With r2SCAN, we obtain for orthorhombic MgMn₅Rh₆ (space group Immm) an energy above hull of 0.0 meV/atom, a cohesive energy of 4.65 eV/atom, a states at Fermi level of 0.66 per eV per atom, an unenhanced Sommerfeld coefficient of 18.6 mJ/(mol K²) and a density of 9.02 g/cm³.

Calculations on orthorhombic CSiV₃ (space group Cmcm) with r2SCAN yield an energy above hull of 26 meV/atom, a cohesive energy of 5.89 eV/atom, a states at Fermi level of 0.58 per eV per atom, an unenhanced Sommerfeld coefficient of 6.85 mJ/(mol K²) and a density of 5.59 g/cm³.

Calculations on hexagonal AlEu₃Na₃P₄ (space group P6₃mc) with r2SCAN yield an energy above hull of 0.0 meV/atom, a cohesive energy of 3.46 eV/atom, a states at Fermi level of 0.10 per eV per atom, an unenhanced Sommerfeld coefficient of 2.5 mJ/(mol K²) and a density of 4.17 g/cm³.

With r2SCAN, we obtain for cubic Au₂LuMg (space group Fm3̄m) an energy above hull of 0.0 meV/atom, a cohesive energy of 4.02 eV/atom, a states at Fermi level of 0.42 per eV per atom, an unenhanced Sommerfeld coefficient of 4.00 mJ/(mol K²), a density of 12.56 g/cm³ and a formation energy with spin-orbit coupling of -0.819 eV/atom.